1. Zn4SeS3 [P-43m]: r2SCAN+rVV10, harmonic min ω_opt(Γ) (r2SCAN, < 0 if imaginary) 82 1/cm, highest Γ-point phonon frequency without LO-TO splitting (r2SCAN) 317 1/cm, lowest cell-doubling phonon frequency (r2SCAN, negative if imaginary) 61 1/cm, phonon ω_min (r2SCAN, negative if imaginary, else 0) 0 1/cm, phonon cutoff frequency from r2SCAN 336 1/cm, r2SCAN phonon frequency averaged over all modes 201 1/cm